Co₂InTi₂ (No. 65), single In ↔ Ti site swap, charge: 0
functional: r²SCAN
close anti-site pair energy: 1.67 eV

As₂O₉Sr₂Ti (No. 14)
functional: HSE06
net spin moment: 0.00 Bohr magnetons per atom

AgAsIn₂S₂ (No. 119), point defect S_As, in the growth limit that most favours this defect
functional: r2SCAN+rVV10 with HSE06 band edges
formation energy ΔEf with the Fermi level at the center of the bandgap: -0.04 eV

a-As₀.₃₉Te₀.₆₁
functional: HSE06
remark: a learned potential made the glass
calculated E_gap (excl. tail states): 1.262 eV

InSe (0001) (P6₃/mmc) grown on AgGaSe₂ (101), lattice match 2
functional: r2SCAN+rVV10
work of separation (WoS): 0.225 J/m²
shortest distance across the interface: 2.88 Å
interfacial dipole energy: -0.264 eV

Cl₄Cs₂Pu (No. 139)
functional: r2SCAN+rVV10
D(EF) with spin-orbit interaction: 0.47 per eV per atom

CrCs₄S₄ (No. 137)
functional: r2SCAN+rVV10
Cr–S nearest-neighbor distance: 2.19 Å
Cs–S nearest-neighbor distance: 3.50 Å

Co₃Si₅Y₂ (No. 72)
functional: r²SCAN
T_Curie: 116 K
magnetic transition temperature (MFA): 221 K
Curie-Weiss temperature θCW: 221 K
spin-wave bandwidth: 329 meV

KS₂Tb (No. 166), point defect Tbᵢ
functional: r2SCAN+rVV10 with HSE06 band edges
remark: 4f levels left out
(1+/0) defect level above the top of the valence band: 2.87 eV
(1+/0) defect level below the bottom of the conduction band: 0.33 eV

NdBO₃ (101) grown on SiO₂ (001) (P4₁2₁2)
functional: r2SCAN+rVV10
shortest distance across the interface: 1.69 Å
interfacial dipole energy: -5.75 eV

Bi3InTe6 (R3m), at 300 K
functional: r2SCAN+rVV10
50% thermal conductivity accumulation frequency at 100 nm grain size: 27 cm^-1
90% thermal conductivity accumulation frequency at 100 nm grain size: 94 cm^-1

FSbYbZn (No. 129)
functional: PBEsol+SOC
remark: doubtful: the gap is so narrow that the bands may be crossed or inverted; 4f levels left out
calculated band-gap energy: 0.08 eV

NiAuSn (I4/mmm), -1.5% uniaxial strain along [100]
functional: rev-vdW-DF2
near-Fermi-level density of states (DOS, window half-width ≈ 0.2 eV): 0.656 states/eV per atom

rock-salt CTi (No. 225), dilute P dopant
functional: r²SCAN
remark: it replaces C
E_sol at the solubility limit: 1.60 eV
relaxation volume ΔV_rel: 10.0 Å³ per solute atom
binding energy Eb of the most strongly bound adjacent solute–vacancy pair: 0.09 eV

Ba3Pd3Au2 (Cmcm)
functional: r²SCAN
calculated band-gap energy: 0.00 eV

CrO₃V (No. 161)
functional: r2SCAN+U
high-frequency edge of the phonon DOS: 689 cm^-1
maximum ωLO(Γ): 676 cm^-1
DOS-weighted average phonon frequency ωav: 402 cm^-1
Debye temperature from the mean lattice vibrational frequency: 771 K
widest gap in the phonon density of states: 0 cm^-1
zero-point vibrational energy: 74.8 meV atom⁻¹